Formula, Symmetry, Case, Method, Remark, Result
beta-Si3N4, "P63/m, #176", oxygen in an interstitial position adjacent to oxygen in an interstitial position, HSE06, O_i–O_i(-4) may not be converged; O_i–O_i can rearrange into a lower defect, metastable transition level above valence band (-3/-4) 2.89 eV; metastable transition level below conduction band (-3/-4) 2.88 eV
WTaSc2C4, "P2/m, #10", -, r2SCAN, -, mean interband ε2 from 800 to 2500 nm 11
SnBiBS4, "P21, #4", "hydrogen in an interstitial position, growth conditions most conducive to defect formation", r²SCAN+rVV10 with HSE06 band edges, -, formation energy with Fermi level in mid gap 1.16 eV
Mg2SeI2, "R-3m, #166", "atomically thin sheet, thickness of 2 layers", HSE06+D3, -, cleavage energy 0.2 J/m²
Ga3AlNi4Mn4Nb4, "P-43m, #215", -, r2SCAN, -, energy of formation -0.1 eV per atom
CsSiP2O7F, "P21, #4", free carriers (electrons), r²SCAN+SOC, -, Seebeck coefficient at 900 K (doping 1e+18 per cm³) -553 μV/K; Seebeck coefficient at 900 K (doping 1e+19 per cm³) -356 μV/K; Seebeck coefficient at 900 K (doping 1e+20 per cm³) -170 μV/K
ordered HgS0.5Te0.5, "R3m, #160", -, PET-OMAD-S (machine-learned potential), -, lowest optical phonon at the zone centre (negative if imaginary) 15.02 cm⁻¹
C11H9Cl2N3O, "P-1, #2", -, r²SCAN+rVV10, -, field gradient Vzz (O) -16.2 ×10²¹ V/m²; field gradient's asymmetry (O) 0.13; quadrupole coupling size (O) 10.1 MHz; highest NQR line (O) 3.01 MHz
ZrY4Sb5, "I4/m, #87", -, r²SCAN+rVV10, -, interband ε2 (3 eV) 12; interband ε2 (5 eV) 9.9
LiNO2, Imm2, -, PBEsol, -, volume 10 Å³ per atom
C18H13BrN2O, "P-1, #2", -, r²SCAN+rVV10, -, volume 10 Å³ per atom
NpHgRb2Br6, "R3, #146", -, r²SCAN+U, -, energy of formation -1.6 eV per atom
Bi4Au3AgO8, "R-3m, #166", -, MACE-MPA-0 (machine-learned potential), -, lowest optical phonon at the zone centre (negative if imaginary) -88.70 cm⁻¹
AgBiSe3, Cmcm, -, r²SCAN+rVV10, without LO-TO splitting, top optical phonon 241 cm⁻¹
CaTiIr2Al, I-4m2, -, r2SCAN, -, states at Fermi level with spin-orbit coupling 0.55 per eV per atom; cohesive energy with spin-orbit coupling 5.44 eV/atom
Al3AuFe2, "P4/mmm, #123", -, r2SCAN, "With all its spins parallel, the crystal lies 40 meV per spin above this order in r2SCAN, which is far less than in the model. So its spins don't follow the model, and none of these values can be relied on", Neel temperature 690 K; mean field temperature 990 K; Curie Weiss temperature -855 K; magnon bandwidth 425 meV; fastest magnon speed 120 km/s
C8H6BrN, "P-1, #2", -, r²SCAN+rVV10, -, energy above hull 311 meV/atom; cohesive energy 5.08 eV/atom; density 1.80 g/cm³
Y5AsTe5, "C2/m, #12", -, r²SCAN+rVV10, -, absorption of a small sphere in water (400 to 700 nm) 6.9 μm²/μm³; absorption of a small sphere in water (700 to 1350 nm) 14 μm²/μm³
La2RuFeSi4, Amm2, -, r2SCAN, -, lattice constant a 4.105 Å; lattice constant b 4.245 Å; lattice constant c 17.10 Å; density 6.096 g/cm³; mean distance to the nearest neighbour 2.552 Å
YMn2C2, Fddd, -, r2SCAN, -, states at the Fermi level 0.40 per eV per atom
Mg3Al14O24, Cm, "Ni on Mg's site, site 2a at 0.17 0 0.42, in the growth that favours it most", r²SCAN with HSE06 band edges, further charges may be stable, formation energy with Fermi level at valence band top (charge +1) -1.33 eV; formation energy with Fermi level at valence band top (charge -1) 5.56 eV; formation energy with Fermi level at valence band top (charge -2) 12.22 eV
Sn3Zn6Sr2, "P-62m, #189", -, r2SCAN, -, "electrons per atom (filled shells, Zn 3d) 10; band centre from the Fermi level (filled shells, Zn 3d) -7.60 eV; electrons per atom (filled shells, Sn 5s) 1.7; band centre from the Fermi level (filled shells, Sn 5s) -7.81 eV; electrons per atom (filled shells, Sn 5p) 4.1; band centre from the Fermi level (filled shells, Sn 5p) -2.64 eV"
C12H12BN8Tl, "P-1, #2", -, HSE06, -, theoretical band gap 5.2 eV
GdCoGa2, Cmmm, -, r2SCAN, -, "rms displacement at 298 K (Ga, a) 0.079 Å; rms displacement at 298 K (Ga, b) 0.080 Å; rms displacement at 298 K (Ga, c) 0.099 Å"